First-principles data

According to r²SCAN+U, orthorhombic Na₅MnZr₂F₁₅ [#63] has a hole mass (along c) of 7.2 m_e.

According to r2SCAN, tetragonal NaTlPdF₆ [#102] has a hole mass (in the ab plane) of 11 m_e.

According to r²SCAN+rVV10, hexagonal BaSrAs₂ [#189] has a hole mass (in the ab plane) of 1.4 m_e and a hole mass (along c) of 0.51 m_e.

At the r2SCAN level, orthorhombic CaBi₂(O₂)(PO₄)₂ [#43] shows a hole mass (along a) of 0.65 m_e, a hole mass (along c) of 1.8 m_e and a hole mass (along b) of 2.1 m_e.

According to r²SCAN+rVV10, monoclinic MnSnS₄ [#10] has a hole mass (at 8° from c) of 0.43 m_e, a hole mass (along b) of 2.7 m_e and a hole mass (at 8° from the normal to the bc plane) of 6.4 m_e.

According to r²SCAN+rVV10, monoclinic C₁₄H₁₄AgClN₄O₆ [#15] has a hole mass (at 3° from c) of 18 m_e.

According to r2SCAN, monoclinic Y₂ZnPdO₆ [#14] has a hole mass (at 22° from the normal to the bc plane) of 2.1 m_e, a hole mass (along b) of 2.3 m_e and a hole mass (at 3° from [10−1]) of 3.3 m_e.

At the r²SCAN+U level, tetragonal ZrVO₄ [#109] shows a hole mass (in the ab plane) of 2.0 m_e and a hole mass (along c) of 3.0 m_e.

At the r²SCAN+rVV10 level, Th(NO3)2(OH)2·2H2O [C2/c] shows a hole mass (at 21° from the normal to the ab plane) of 18 m_e, a hole mass (along [10−1]) of 26 m_e and a hole mass (along b) of 32 m_e.

According to r2SCAN, orthorhombic Na₂S₅ [#62] has a hole mass (along b) of 1.3 m_e, a hole mass (along a) of 2.7 m_e and a hole mass (along c) of 2.8 m_e.

According to r²SCAN+U, orthorhombic RbYbCoO₃ [#63] has a hole mass (along a) of 1.5 m_e and a hole mass (along c) of 1.9 m_e.

At the r²SCAN+rVV10 level, monoclinic Na₆ICl₅ [#12] shows a hole mass (along [101]) of 1.0 m_e and a hole mass (along [10−1]) of 6.3 m_e.